| formula | space group | theory | remark | density [g/cm³] |
|---|---|---|---|---|
| Al2CuRu | Cmme | r2SCAN | elastically unstable | 6.88 |